Simulation summary

tetragonal BSi₂P (space group I4̄2d) by LDA -> cell volume 236.0 Å³, number of atoms in the cell 16
monoclinic Cu₂SiS₃ (space group Cc) by r²SCAN -> cell volume (Z = 4) 417.4 Å³
orthorhombic Y₃GaSe₂ (space group Immm) by PET-MAD-S 1.6 (machine-learned potential) -> cell volume 299.7 Å³, number of atoms in the cell 12, volume per atom 24.98 Å³
tetragonal RbTlPb₂F₆ (space group P4mm) by HSEsol -> cell volume (Z = 1) 195.4 Å³
beta-HgS (space group F-43m) by PET-OMat-S (machine-learned potential) -> cell volume 215.8 Å³, number of formula units Z 4
rock-salt scandium phosphide by TM -> cell volume (Z = 4) 147.7 Å³, volume per atom 18.46 Å³
tetragonal zircon BVO by r²SCAN -> cell volume (Z = 4) 343.4 Å³, volume per atom 14.31 Å³
orthorhombic Ba₄AuMnO₆ (space group Cmcm) by PBE+U -> cell volume (48 atoms) 907.7 Å³